Simulation summary

| Formula | Symmetry | System | Theory | Result |
|---|---|---|---|---|
| monoclinic C$_{14}$H$_{18}$Cl$_{3}$NO$_{2}$S | P2$_{1}$ | - | r2SCAN+rVV10 | average Bader volume per C atom 9.2 Å3; average Bader volume per H atom 6.7 Å3; average Bader volume per O atom 15.6 Å3; average Bader volume per N atom 15.8 Å3; average Bader volume per S atom 16.6 Å3; average Bader volume per Cl atom 28.3 Å3 |
| tetragonal SrTiN$_{2}$ | P4/nmm | interstitial N | HSE06 hybrid DFT | trap level E$_{t}$ − E$_{v}$ (1+/0) 0.80 eV; trap depth E$_{c}$ − E$_{t}$ (1+/0) 1.16 eV |
| monoclinic Bi$_{5}$SbS$_{3}$Te$_{6}$ | Cm | isolated sheet, 1 monolayer | r2SCAN+D3(BJ)+SOC | ΔE$_{f}$ -0.14 eV atom⁻¹ |
| C21H21ClO3Sn | R3 | - | r2SCAN+rVV10 | d$_{NN}$(H–C) 1.08 Å; d$_{NN}$(C–O) 1.36 Å; C–C nearest-neighbor distance 1.38 Å; d$_{NN}$(Sn–C) 2.13 Å; d$_{NN}$(Sn–Cl) 2.37 Å |